At the r2SCAN+rVV10 shifted to the HSE06 gap level, Sr11P10 in #71 shows a theoretical energy difference ΔE (absorption onset minus band gap) of 0.67 eV, a direct absorption onset at α = 10 μm⁻¹ of 2.07 eV, an optical absorption coefficient for vertical transitions at a wavelength of 589 nm of 12 per μm and a η_max of an ideal 0.5 μm thick solar cell (direct transitions only) of 13.7 %.

According to r2SCAN shifted to the HSE06 gap, Ga27As26N in P1 has a theoretical energy difference ΔE (absorption onset minus band gap) of 0.07 eV, a direct absorption onset at α = 10 μm⁻¹ of 2.55 eV, an optical absorption coefficient for vertical transitions at a wavelength of 589 nm of 4.1 per μm and a η_max of an ideal 0.5 μm thick solar cell (direct transitions only) of 29.6 %.

According to r2SCAN+U shifted to the HSE06 gap, MgV3O13P3 in #4 has a theoretical energy difference ΔE (absorption onset minus band gap) of 0.00 eV, a direct absorption onset at α = 10 μm⁻¹ of 2.76 eV, an optical absorption coefficient for vertical transitions at a wavelength of 589 nm of 0.00 per μm and a η_max of an ideal 0.5 μm thick solar cell (direct transitions only) of 14.8 %.

According to r2SCAN+rVV10 shifted to the HSE06 gap, Cd3TeS2 in #43 has a theoretical energy difference ΔE (absorption onset minus band gap) of 0.10 eV, a direct absorption onset at α = 10 μm⁻¹ of 3.15 eV, an optical absorption coefficient for vertical transitions at a wavelength of 589 nm of 4.2 per μm and a η_max of an ideal 0.5 μm thick solar cell (direct transitions only) of 26.1 %.

According to r2SCAN shifted to the HSE06 gap, ordered NaSe0.75S0.25 in #156 has a theoretical energy difference ΔE (absorption onset minus band gap) of 0.02 eV, a direct absorption onset at α = 10 μm⁻¹ of 3.13 eV, an optical absorption coefficient for vertical transitions at a wavelength of 589 nm of 3.5 per μm and a η_max of an ideal 0.5 μm thick solar cell (direct transitions only) of 29.0 %.

According to r2SCAN+U shifted to the HSE06 gap, CoLiKO3 in #63 has a theoretical energy difference ΔE (absorption onset minus band gap) of 0.26 eV, a direct absorption onset at α = 10 μm⁻¹ of 2.79 eV, an optical absorption coefficient for vertical transitions at a wavelength of 589 nm of 0.64 per μm and a η_max of an ideal 0.5 μm thick solar cell (direct transitions only) of 18.9 %.

According to r2SCAN+U shifted to the HSE06 gap, CrTaMoO6 in C2/c has a theoretical energy difference ΔE (absorption onset minus band gap) of 0.28 eV, a direct absorption onset at α = 10 μm⁻¹ of 3.28 eV, an optical absorption coefficient for vertical transitions at a wavelength of 589 nm of 4.8 per μm and a η_max of an ideal 0.5 μm thick solar cell (direct transitions only) of 24.6 %.

At the r2SCAN shifted to the HSE06 gap level, Rb2CaPu3O12 in C2 shows a theoretical energy difference ΔE (absorption onset minus band gap) of 0.01 eV, a direct absorption onset at α = 10 μm⁻¹ of 2.70 eV, an optical absorption coefficient for vertical transitions at a wavelength of 589 nm of 0.00 per μm and a η_max of an ideal 0.5 μm thick solar cell (direct transitions only) of 9.2 %.